HSE06 run on Na2TiO3 (Cmc21) finished: total spin moment per formula unit = 0.00 μB
HSE06+D3 run on silicon monotelluride (Cmc21) finished: magnetic moment = 0.00 μB per formula unit